Computed values

monoclinic Ac4PdO7 (C2/m) | DFT-r2SCAN | splitting of the top two valence bands: 0.08 eV
monoclinic NpHBr6 (C2/m) | r²SCAN+rVV10 | electron density-of-states effective mass: 13 mₑ | conduction-band effective DOS at 300 K: 1.1e+21 cm⁻³ | ΔE to next CB (same spin): 0.00 eV | effective mass of holes: 2.2 mₑ | density-of-states mass m_d* for holes: 3.0 mₑ | effective valence band density of states (300 K): 1.3e+20 cm⁻³
tetragonal AuAlSe2 (P4_2/m) | DFT (LDA) | directionally averaged hole effective mass (harmonic mean): 0.524 mₑ | G_VRH: 7.94 GPa | E_Hill: 21.15 GPa | elastic modulus C11: 25.92 GPa | elastic modulus C12: 19.40 GPa
orthorhombic Sc6C2O (Pnnm) | DFT-r2SCAN | Drude plasma frequency: 1.52 eV | square root of the mean-square Fermi velocity: 1.65 ×10⁵ m/s | ρ·λ: 39.4 ×10⁻¹⁶ Ω m² | min. plasma freq.: 1.16 eV | ħω_p (max): 1.74 eV | ρλ product along the best axis: 27.0 ×10⁻¹⁶ Ω m²
WNi2Rh6 (C2/m) | DFT-r2SCAN | DOS(E_F): 1.01 per eV per atom
La8PtAs3Te4 (R-3m) | r²SCAN+rVV10 | 5d-projected electron count per La site in the occupied bands: 2.0 | 4f-projected electron count per La site in the occupied bands: 0.2 | occupied La 4f band centre relative to E_F: -2.34 eV | 5d-projected electron count per Pt site in the occupied bands: 8.9 | occupied Pt 5d band centre relative to E_F: -3.61 eV | 4s-projected electron count per As site in the occupied bands: 1.5
tetragonal KO3 (I4/mcm) | DFT-HSE06 | maximum absolute local magnetic moment on O (atomic-sphere integration): 0.31 Bohr magnetons
tetragonal Pd12CoSn3 (P4/mmm) | MACE-MPA-0 (machine-learned potential) | V/N: 16.1 A^3/atom
ZrNi contact to β-Ga2O3 (001) | r²SCAN with HSE06 band edges (remark: this method failed its lab check) | n-type Schottky barrier height: -0.11 eV | p-type Schottky barrier height: 4.30 eV
Ge2TeS2 (Cc) | r²SCAN+rVV10 | elastic constant C46: -0.8 GPa
monoclinic SrPTe3 (P2_1/c), S_P defect | r²SCAN+rVV10 with HSE06 band edges | (+1/-1) transition level above the valence band: 1.13 eV | (+1/-1) transition level below the conduction band: 0.72 eV | (-1/-2) double acceptor level above the valence band: 1.59 eV | (-1/-2) double acceptor level below the conduction band: 0.26 eV | (-2/-3) triple acceptor level above the valence band: 1.78 eV | (-2/-3) triple acceptor level below the conduction band: 0.07 eV
SrIr2Ga2 (P4/nmm) | DFT-r2SCAN | 5d-projected electron count per Ir site in the occupied bands: 8.3 | occupied Ir 5d band centre relative to E_F: -2.33 eV | 4s-projected electron count per Ga site in the occupied bands: 1.2 | occupied Ga 4s band centre relative to E_F: -6.88 eV | 4p-projected electron count per Ga site in the occupied bands: 2.2 | occupied Ga 4p band centre relative to E_F: -3.29 eV
tetragonal Mg2PtIn8 (P4/mmm) | DFT-r2SCAN | density of states at the Fermi level with spin-orbit coupling: 0.36 per eV per atom
TeO2F2 (P4/mmm) | r²SCAN+rVV10 shifted to the HSE06 gap | RI at 589 nm (polarization ⊥ c): 1.58 | real part of the refractive index for E ∥ c at 589 nm: 1.50
monoclinic Ca2Pd2Bi3 (C2/m) | r²SCAN+rVV10 | density of states at the Fermi level with spin-orbit coupling: 0.44 per eV per atom
orthorhombic BaCaPd2 (Amm2) | DFT-r2SCAN | ε″ (interband, 0.5 eV): 45 | ε″ (interband, 0.75 eV): 34 | ε″ (interband, 1 eV): 29 | ε″ (interband, 1.25 eV): 22 | ε″ (interband, 1.5 eV): 19 | ε″ (interband, 2 eV): 10